CaSn<sub>3</sub>S<sub>4</sub> (Pm-3m, No. 221) / MACE-MPA-0+D3(BJ) (machine-learned potential) / bulk modulus B: 62 GPa
CaMgGe (Pnma, No. 62) / HSE / computed electronic band gap: 0.28 eV
CsLiSn2S5 (P1) / r²SCAN / volumetric mass density: 3.41 g/cm3 / decomposition energy (negative if stable): 31 meV/atom / cohesive energy: 3.48 eV atom⁻¹
L12 scandium trialuminide (Pm-3m, No. 221), (111) plane strained biaxially by +2.4% / AM05 / computed electronic band gap: 0.00 eV
sodium orthostannate (P-1, No. 2) / GGA-PBE / volumetric mass density: 3.24 g/cm3 / decomposition energy (negative if stable): 44 meV/atom / cohesive energy: 3.72 eV atom⁻¹
Li<sub>4</sub>ClF<sub>3</sub> (Pm-3m, No. 221) / LAK / V/N: 10.5 Å³/atom
Rh<sub>3</sub>CuBe<sub>2</sub> (P4/mmm, No. 123) / r²SCAN / computed electronic band gap: 0.00 eV
RhIr3Al4 (P4/mmm) / phonons alone in PBEsol, at 300 K / electronic mean free path ℓ at T = 300 K: 70.9 nm
LiAuO<sub>2</sub> (C2/m, No. 12) / r²SCAN / V/N: 11.3 Å³/atom
ordered PdCd<sub>0.5</sub>Zn<sub>0.5</sub> (P4/mmm, No. 123) / phonons alone in PBEsol, at 300 K / electronic mean free path ℓ at T = 300 K: 35.4 nm
ordered Rb<sub>0.8</sub>Li<sub>0.2</sub>Cl (I4/m, No. 87) / r²SCAN+rVV10 / ΔH<sub>f</sub>: -2.18 eV atom⁻¹
Ti<sub>2</sub>MoAl<sub>5</sub> (P4/mmm, No. 123) / PET-OMAD-S (machine-learned potential) / ΔH<sub>f</sub>: -0.31 eV atom⁻¹
Sr<sub>2</sub>ScAsO<sub>6</sub> (I4/m, No. 87) / GGA-PBEsol / magnetization M: 0.00 μ_B/atom
SrRh<sub>4</sub>Zn<sub>6</sub> (P-6m2, No. 187), wavelength: 633, thickness: 10 / GGA-PBEsol / lowest plasma energy E<sub>p</sub> over electric-field directions: 2.98 eV / reflectance R at λ = 633 nm: 65 % / −ε′/ε″ (633 nm): 0.56 / L*: 83 / a*: 1 / colour coordinate b*: 6
zinc blende mercury selenide (F-43m, No. 216), (110) slab, 17.4 Å thick layer / Stillinger-Weber (force field) / specific surface energy: 0.53 J m⁻²
Cs<sub>3</sub>CrMn<sub>2</sub>As<sub>3</sub> (Cmme, No. 67) / r²SCAN / maximum local magnetic moment: 4.07 μB / magnetisation μ<sub>0M</sub>: 0.00 T / magnitude of the spin polarization at the Fermi level: 0.0 % / energy by which FM order is favored over the best competing order: -215.9 meV per magnetic atom